Task: estimate the r²SCAN result for orthorhombic Na2AgTcF8 (sodium silver technetium fluoride) in #65.
Answer: E_form -2.4 eV per atom

Q: What does r²SCAN+rVV10 with dielectric-dependent hybrid r²SCAN band edges give for the cubic InAs(100)/cubic ZnTe(100) interface, fit 2?
A: The Ev(InAs) - Ev(ZnTe) is -0.03 eV.

Task: estimate the r²SCAN+rVV10 result for orthorhombic Sr3NiO4 (strontium nickel oxide) in #63.
Answer: net magnetic moment μ 0.0 Bohr magnetons per atom

Q: What does r²SCAN+SOC give for valence-band holes in orthorhombic YPdAs (yttrium palladium arsenide) in #62 (remark: The undoped crystal's own electrons and holes change the coefficient by 10 μV/K or more up to 10¹⁹ per cm³ at 300 K, up to 10²⁰ at 600 K and up to 10²⁰ at 900 K, and the second set's often at heavier doping and lower temperature too. Those values, of which some even have their sign reversed, hang on the gap, and on giving electrons and holes the same relaxation time. r2SCAN can close a real gap. HSE06 gives these bands a gap of 0.02 eV)?
A: The thermopower at 600 K for a doping level of 1e+18 cm⁻³ is -7 uV/K, the thermopower at 600 K for a doping level of 1e+19 cm⁻³ is 6 uV/K and the thermopower at 600 K for a doping level of 1e+20 cm⁻³ is 69 uV/K.

Q: What does r²SCAN give for trigonal intermetallic Ca6AgIn2 in #164?
A: The Ca-3d N(EF) per eV per Ca atom is 0.15, the Ag-4d N(EF) per eV per Ag atom is 0.007, the In-5s N(EF) per eV per In atom is 0.004 and the In-5p N(EF) per eV per In atom is 0.085.

Q: What does r²SCAN+rVV10 give for SbP5O15 in P21/m?
A: The monolayer ionization energy is 8.70 eV, the electron affinity EEA of the free-standing monolayer is 7.82 eV, the vertical distance between the top and bottom atoms of a layer is 11.54 angstrom, the bulk interlayer spacing is 7.53 angstrom and the nearest atom-pair distance across the interlayer gap is 2.73 angstrom.

Q: What does r²SCAN give for Hf3Co2NiGa3 in P-62m (remark: metallic, and in good metals electrons carry most of the heat)?
A: The B/G is 1.93, the longitudinal wave speed cL is 4.90 km/s, the shear wave velocity is 2.71 km/s, the average elastic wave velocity vm is 3.02 km/s, the ΘD is 364 K and the minimum lattice contribution to the thermal conductivity is 0.94 W m⁻¹ K⁻¹.

Task: estimate the r²SCAN result for triclinic PdSi3P2 in #1 (remark: signs depend on the cell's orientation).
Answer: piezoelectric coefficient e21 0.07 C/m2, piezoelectric coefficient e22 -0.62 C/m2, piezoelectric coefficient e23 0.09 C/m2, piezoelectric coefficient e24 0.13 C/m2, piezoelectric coefficient e25 -0.02 C/m2 and piezoelectric coefficient e26 0.13 C/m2